Computed values

crystal  space group  case  expt.  theory  remark  result
calcium palladium antimonide (CaPd6Sb)  P4/mmm, No. 123  -  -  r²SCAN  -  orbital-resolved DOS at E_F for Ca 3d (eV⁻¹ per Ca atom) 0.15; orbital-resolved DOS at E_F for Pd 4d (eV⁻¹ per Pd atom) 0.31; orbital-resolved DOS at E_F for Sb 5s (eV⁻¹ per Sb atom) 0.041; orbital-resolved DOS at E_F for Sb 5p (eV⁻¹ per Sb atom) 0.43
strontium lead sulfide (Sr3PbS4)  Pmmm, No. 47  -  -  PBEsol  -  lowest zone-center optical phonon frequency (negative if imaginary) 49.27 cm⁻¹; average ε_∞ 6.481; mean long-wavelength refractive index 2.546
titanium copper gallium germanide (TiCuGaGe)  P4/nmm, No. 129  -  -  r²SCAN  -  Drude plasma frequency 4.80 eV; √⟨v_F²⟩ 5.00 ×10⁵ m/s; interconnect figure of merit ρλ 11.2 ×10⁻¹⁶ Ω m²; ω_p,min 4.42 eV; largest principal plasma frequency 4.98 eV; ρλ product along the best axis 10.7 ×10⁻¹⁶ Ω m²
PbFCl-type BaHBr(101) grown on rhombohedral BaTiO3(11-20)  -  -  -  r2SCAN+rVV10  -  work of separation W_sep 0.799 J m-2; shortest interatomic distance across the interface 2.57 Å; potential step due to the interface dipole 0.605 eV
glassy Hf0.45Si0.28Mg0.18Ti0.09O1.82  -  -  -  r2SCAN with HSE06's shift  a learned potential made the glass  theoretical optical band gap (Tauc) 4.362 eV; real part of the refractive index at 633 nm 1.894
intermetallic ScNiIr2  P4/mmm, No. 123  -  -  r²SCAN  -  volume-normalised absorption cross-section of a small spherical particle in water over 400–700 nm 13 μm²/μm³; volume-normalised absorption cross-section of a small spherical particle in water over 700–1350 nm 3.2 μm²/μm³
germanium disulfide  P3121, No. 152  -  -  HISS  -  theoretical minimum direct band gap 3.683 eV
intermetallic SrAg4In6  P-6m2, No. 187  -  -  r²SCAN  -  volume-normalised absorption cross-section of a small spherical particle in water over 400–700 nm 11 μm²/μm³; volume-normalised absorption cross-section of a small spherical particle in water over 700–1350 nm 2.6 μm²/μm³
intermetallic SrRh2IrGa4  R-3m, No. 166  -  -  r²SCAN  -  N(E_F) with SOC 0.42 per eV per atom
intermetallic MoMn4Ru  F-43m, No. 216  -  -  r²SCAN  -  interband part of Im ε(ω) at a photon energy of 0.5 eV 85; interband part of Im ε(ω) at a photon energy of 0.75 eV 54; interband part of Im ε(ω) at a photon energy of 1 eV 46; interband part of Im ε(ω) at a photon energy of 1.25 eV 42; interband part of Im ε(ω) at a photon energy of 1.5 eV 43; interband part of Im ε(ω) at a photon energy of 2 eV 31
B1 manganese(II) oxide  -  -  zone-centre TO phonon 262 cm⁻¹ (rocksalt, 298 K, IR reflectance)  r²SCAN  -  frequency of the q = 0 transverse optical mode 236 cm⁻¹
potassium silver plutonium sulfide (KAgPuS3)  Cmcm, No. 63  -  -  r2SCAN+rVV10  -  average QTAIM atomic volume of K 21.0 Å^3; average QTAIM atomic volume of Ag 19.4 Å^3; average QTAIM atomic volume of Pu 18.7 Å^3; average QTAIM atomic volume of S 29.0 Å^3
FeNiPt2  P4/mmm  -  -  r²SCAN  -  net spin moment 1.3 μ_B/atom
Ba3InCl3F6  P63/m, No. 176  (11-20) surface, Cl termination above BaCl and BaF2, from the bulk band edges  -  HSE06  -  conduction band minimum below the vacuum level 1.8 eV
bismuth iron osmium oxide (BiFe2OsO8)  Cmmm, No. 65  -  -  r2SCAN+U  -  ρλ product along the least favorable axis 917 ×10⁻¹⁶ Ω m²
intermetallic Sc4Co2NiIr  R-3m, No. 166  -  -  r²SCAN  -  volume-normalised absorption cross-section of a small spherical particle in water over 400–700 nm 14 μm²/μm³; volume-normalised absorption cross-section of a small spherical particle in water over 700–1350 nm 6.7 μm²/μm³